Simulation summary

| formula | symmetry | functional | shifted height of the branch point above the valence-band top [eV] |
|---|---|---|---|
| tetragonal strontium sulfide SrS$_{3}$ | P$\bar{4}$2$_{1}$m | derived from HSE06 and from an estimate of the branch point (r2SCAN) | 1.024 |